Calculated properties

formula, symmetry, functional, result
Bi2SnIn8, #71, r2SCAN, unscreened Drude plasma energy 5.54 eV; lowest principal unscreened plasma frequency 5.01 eV; lowest volume plasmon energy Ep 11.48 eV; LSPR quality factor −ε′/ε″ (λ = 633 nm) 1.3; fraction of incident sunlight absorbed by an opaque specimen 18 %; visible light transmittance of a 10 nm film 14 %
GaRhTi, #194, r2SCAN, unscreened Drude plasma energy 3.78 eV; lowest principal unscreened plasma frequency 3.11 eV; lowest volume plasmon energy Ep 16.17 eV; LSPR quality factor −ε′/ε″ (λ = 633 nm) 0.15; fraction of incident sunlight absorbed by an opaque specimen 39 %; visible light transmittance of a 10 nm film 23 %
La4P3F, #65, r2SCAN+rVV10, unscreened Drude plasma energy 3.34 eV; lowest principal unscreened plasma frequency 3.19 eV; lowest volume plasmon energy Ep 1.45 eV; transparency bandwidth above the plasmon resonance 0.00 eV; fraction of incident sunlight absorbed by an opaque specimen 62 %; visible light transmittance of a 10 nm film 59 %
Tl3CdSr4, #139, r2SCAN, unscreened Drude plasma energy 4.37 eV; lowest principal unscreened plasma frequency 4.21 eV; lowest volume plasmon energy Ep 7.14 eV; LSPR quality factor −ε′/ε″ (λ = 633 nm) 1.2; fraction of incident sunlight absorbed by an opaque specimen 31 %; visible light transmittance of a 10 nm film 42 %
ScYGe, #189, r2SCAN, unscreened Drude plasma energy 1.82 eV; lowest principal unscreened plasma frequency 1.34 eV; lowest volume plasmon energy Ep 14.80 eV; fraction of incident sunlight absorbed by an opaque specimen 55 %; visible light transmittance of a 10 nm film 28 %; bandwidth of hyperbolic dispersion 0.00 eV
Au4PtBa8, #166, r2SCAN, unscreened Drude plasma energy 1.84 eV; lowest principal unscreened plasma frequency 1.71 eV; lowest volume plasmon energy Ep 2.95 eV; transparency bandwidth above the plasmon resonance 0.00 eV; LSPR quality factor −ε′/ε″ (λ = 633 nm) 0.86; fraction of incident sunlight absorbed by an opaque specimen 43 %
Pt3Ca2Ge5, #72, r2SCAN, unscreened Drude plasma energy 3.38 eV; lowest principal unscreened plasma frequency 3.28 eV; lowest volume plasmon energy Ep 16.03 eV; LSPR quality factor −ε′/ε″ (λ = 633 nm) 0.17; fraction of incident sunlight absorbed by an opaque specimen 43 %; visible light transmittance of a 10 nm film 29 %
In2Pd9La, #123, r2SCAN, unscreened Drude plasma energy 3.35 eV; lowest principal unscreened plasma frequency 2.61 eV; fraction of incident sunlight absorbed by an opaque specimen 42 %; visible light transmittance of a 10 nm film 18 %; bandwidth of hyperbolic dispersion 0.00 eV; avg. Im ε_inter for λ from 800 to 2500 nm 38
NbTi2P, #63, r2SCAN, unscreened Drude plasma energy 2.81 eV; lowest principal unscreened plasma frequency 2.52 eV; lowest volume plasmon energy Ep 19.96 eV; fraction of incident sunlight absorbed by an opaque specimen 42 %; visible light transmittance of a 10 nm film 21 %; bandwidth of hyperbolic dispersion 0.00 eV
In7AuLa2, #99, r2SCAN, unscreened Drude plasma energy 2.90 eV; lowest principal unscreened plasma frequency 1.86 eV; lowest volume plasmon energy Ep 11.43 eV; LSPR quality factor −ε′/ε″ (λ = 633 nm) 0.19; fraction of incident sunlight absorbed by an opaque specimen 35 %; visible light transmittance of a 10 nm film 17 %
GaSr, #62, r2SCAN, unscreened Drude plasma energy 2.85 eV; lowest principal unscreened plasma frequency 2.31 eV; lowest volume plasmon energy Ep 10.60 eV; LSPR quality factor −ε′/ε″ (λ = 633 nm) 0.01; fraction of incident sunlight absorbed by an opaque specimen 52 %; visible light transmittance of a 10 nm film 35 %
GaPdIrHf, #216, r2SCAN, unscreened Drude plasma energy 4.90 eV; lowest volume plasmon energy Ep 14.95 eV; fraction of incident sunlight absorbed by an opaque specimen 45 %; visible light transmittance of a 10 nm film 34 %; avg. Im ε_inter for λ from 800 to 2500 nm 35